When Ca3 Cr2 La1 O12 Ti2 (space group P1) is calculated with r²SCAN+U, the T_N is 112 K, the magnetic ordering temperature in the mean-field approximation is 169 K, the paramagnetic Curie–Weiss temperature is 65 K, the bandwidth of spin-wave excitations is 75 meV, the fastest spin-wave speed is 8.9 km s⁻¹ and the lowest spin-wave speed c_min is 5.8 km s⁻¹.
When Li3 Mo1 O6 Sr2 (space group C2/m) is calculated with r²SCAN+U, the T_N is 3.8 K, the magnetic ordering temperature in the mean-field approximation is 11 K and the paramagnetic Curie–Weiss temperature is -9.8 K.